Calculated properties

Task: estimate the r²SCAN + SOC result for conduction-band electrons in CaHfGeO5 (C2/c).
Answer: Seebeck coefficient at 300 K (doping 1e+18 per cm³) -392 μV/K, Seebeck coefficient at 300 K (doping 1e+19 per cm³) -202 μV/K and Seebeck coefficient at 300 K (doping 1e+20 per cm³) -63 μV/K

Q: What does r²SCAN shifted to the HSE06 gap + SOC give for Bi2SiO5 (bismuth metasilicate) (Cmc2_1)?
A: The refractive index at long wavelengths is 2.15, the electronic permittivity is 4.63, the refractive index at 589 nm is 2.22, the birefringence at long wavelengths is 0.090, the birefringence at 589 nm is 0.101 and the Abbe number is 23.

Task: estimate the DFT-r2SCAN result for Sc4InSnC2 (P-6m2).
Answer: band centre from the Fermi level (filled shells, Sn 5s) -7.03 eV, electrons per atom (filled shells, Sn 5p) 2.9, band centre from the Fermi level (filled shells, Sn 5p) -2.37 eV, electrons per atom (filled shells, C 2p) 3.5 and band centre from the Fermi level (filled shells, C 2p) -2.13 eV

Task: estimate the DFT (LDA) result for barium strontium cadmium telluride (Ba2SrCdTe4) (P2/m).
Answer: hole mass (harmonic mean over directions) 0.265 m_e

Task: estimate the DFT-r2SCAN result for intermetallic CuGa2Al (P2_1/m).
Answer: permittivity at 633 nm (ε1) -19 and permittivity at 633 nm (ε2) 48

Task: estimate the DFT-r2SCAN result for TiMo3Si2C6 (P3m1) (+1.5% uniaxial strain along [0001]).
Answer: lowest optical phonon at the zone centre (negative if imaginary) 48.97 cm⁻¹

Task: estimate the DFT-HSE06 result for intermetallic WCoPt (Imm2).
Answer: volume 13 Å³ per atom

Task: estimate the PET-OMat-S (machine-learned potential) result for Mg3Y3RhCuZn (P-6).
Answer: volume 22 Å³ per atom

Q: What does DFT-r2SCAN give for Co21B6Sb2 (Fm-3m)?
A: The interband ε2 (0.5 eV) is 95, the interband ε2 (0.75 eV) is 54, the interband ε2 (1 eV) is 42, the interband ε2 (1.25 eV) is 34, the interband ε2 (1.5 eV) is 27 and the interband ε2 (2 eV) is 21.

Q: What does DFT-r2SCAN give for intermetallic Mg2Zn5 (Ibam)?
A: The states at the Fermi level is 0.25 per eV per atom.

Task: estimate the DFT-r2SCAN result for LiAlSiS4 (Pnma).
Answer: energy of formation -1.1 eV per atom

Q: What does DFT-HSE06 give for Cd2AsBr (I-42d)?
A: The calculated band gap is 1.4 eV.